{"formula": "C5FeS5", "sg": "C2/c", "case": "P = 2 GPa", "xc": "LDA", "remark": "doubtful", "mean electron effective mass [electron masses]": 4.02}
{"formula": "Hf4Cu2Zn5", "sg": "P2/m", "xc": "r²SCAN", "mean Bader charge (Hf) [e]": 1.33, "mean Bader charge (Cu) [e]": -1.09, "mean Bader charge (Zn) [e]": -0.62}
{"formula": "SrCu3Ge2", "sg": "C2/m", "xc": "r²SCAN", "width of hyperbolic range [eV]": 0.00, "mean interband ε2 from 800 to 2500 nm": 26}
{"formula": "Pb3SnSe4", "sg": "P4/mmm", "case": "(1 1 0)-oriented surface, 6.1 Å slab", "xc": "r²SCAN", "surface electron affinity [eV]": 2.93}
{"formula": "C17H14O3S", "sg": "P-1", "xc": "r²SCAN", "r2SCAN gap without the coupling [eV]": 3.14}
{"formula": "CsSe", "sg": "P-6m2", "xc": "r²SCAN", "lowest optical phonon at the zone centre (negative if imaginary) [cm⁻¹]": 49.33}
{"formula": "C6H8IN3O2", "sg": "P-1", "xc": "r²SCAN+rVV10", "nearest neighbours (C–H) [Å]": 1.08, "nearest neighbours (O–N) [Å]": 1.24, "nearest neighbours (C–N) [Å]": 1.34, "nearest neighbours (C–I) [Å]": 2.16}
{"formula": "Pd2Au2Zn", "sg": "I4/mmm", "xc": "PBEsol", "lowest optical phonon at the zone centre (negative if imaginary) [cm⁻¹]": 73.92, "resistivity from phonons at 300 K (in the basal plane) [μΩ cm]": 2.728, "resistivity from phonons at 300 K (along c) [μΩ cm]": 3.100, "electron-phonon coupling constant λ": 0.123, "electrons' mean free path at 300 K [nm]": 40.60}